With GGA-PBEsol, we obtain for Hf3Zr3N in R-3 a unit cell volume (hexagonal axes) of 817.7 Å³, a number of atoms in the cell of 42 and a volume per atom of 19.47 Å³.

Calculations on Cs₃OBr in P6₃/mmc with r²SCAN+rVV10 yield a unit cell volume of 359.5 Å³, a number of atoms in the cell of 10 and a volume per atom of 35.95 Å³.

With r²SCAN+rVV10, we obtain for CuMgMnPtSe₄ in P3̄m1 a unit cell volume of 1537 Å³ and a number of atoms in the cell of 80.

Calculations on Ta3V2BeSi3 in Pnma with r²SCAN yield a unit cell volume (36 atoms) of 502.2 Å³.